Simulation summary

r2SCAN run on ZrTi4Ni2 in Cmmm, #65 finished: wavelength (dip in reflectance) = 400 nm, reflectance (dip in reflectance) = 49 %
r2SCAN run on HfWAl6 in P4/mmm, #123 finished: wavelength (dip in reflectance) = 550 nm, reflectance (dip in reflectance) = 50 %